Computed values

Crystal	Space group	Functional	ΔE_f [eV per atom]
Ga2GeO5	P6/m	r2SCAN meta-GGA	-1.86
Ni5O8	P63mc, hexagonal	r2SCAN+U	-0.84
Pt6AuZn	P4/mmm, tetragonal	r2SCAN meta-GGA	-0.16
Ba3CaSi2O9	P-3m1, trigonal	MACE-MPA-0 (machine-learned potential)	-2.63